DFT (r2SCAN) gives Ge2Mn13 (P-1) a lowest energy change on exchanging the positions of two dissimilar atoms of 0.09 eV.
DFT (r2SCAN) gives AgBeGaO3 (R3m) (elements: metals) a lowest energy change on exchanging the positions of two dissimilar atoms of 0.91 eV.
r2SCAN+rVV10 predicts that Pr3RhTe4 (I-42d) (elements: metals) (remark: another defect is cheaper) has a lowest energy change on exchanging the positions of two dissimilar atoms of 5.33 eV.
DFT (r2SCAN) predicts that CaO7Ti3 (Pnma) (elements: metals) has a lowest energy change on exchanging the positions of two dissimilar atoms of 0.66 eV.